At the hybrid DFT (HSE06) level, NiRu2PtGe4 (space group Pm) shows a computed gap between filled and empty levels of 0.020 eV.